We ran PBE+U on orthorhombic Sn₄Co₂Gd (Pnma, no. 62) and found that its cell volume V is 564.5 Å³ and its number of formula units Z is 4. We ran PBEsol on TaMo3 (Pm-3n) and found that its volume of the conventional unit cell (8 atoms) is 129.3 Å³ and its volume per atom is 16.17 Å³. We ran r2SCAN+rVV10 on NbWO4 (I41md) and found that its conventional cell volume (Z = 4) is 272.8 Å³. When monoclinic Al₂MgSe₂Te₂ (C2, no. 5) is calculated with HSE06, the volume of the conventional unit cell (14 atoms) is 407.1 Å³. We ran r²SCAN on hexagonal Ti₂ZrN₃ (P6̄2c, no. 190) and found that its unit cell volume is 140.2 Å³, its number of formula units Z is 2 and its volume per atom is 11.68 Å³. We ran PBE on rhombohedral AuNa₃I₄ (R3̄m, no. 166) and found that its unit cell volume (hexagonal axes) is 792.3 Å³ and its number of atoms in the cell is 24. We ran r2SCAN+D3(BJ) on TaWPtS6 (Cm) and found that its unit cell volume is 343.0 Å³ and its number of atoms in the cell is 18. We ran r2SCAN+rVV10 on orthorhombic Li₂SiO₃ (Cmc2₁, no. 36) and found that its unit cell volume is 231.8 Å³ and its number of atoms in the cell is 24. We ran PET-OMat-S (machine-learned potential) on rhombohedral Ag₃CuMg₂ (R3̄m, no. 166) and found that its unit cell volume (hexagonal axes, Z = 3) is 330.0 Å³. We ran optB88-vdW on 2H-WTe₂ and found that its cell volume is 163.9 Å³ and its number of atoms in the cell is 6. When hexagonal Al₃Nd₂Si (P6/mmm, no. 191) is calculated with r²SCAN, the volume of the conventional unit cell (Z = 2) is 275.0 Å³ and the volume per atom is 22.92 Å³. We ran EAM (force field) on trigonal Cu₃Pt₄Co (P3m1, no. 156) and found that its volume of the conventional unit cell is 103.9 Å³, its number of formula units Z is 1 and its volume per atom is 12.98 Å³.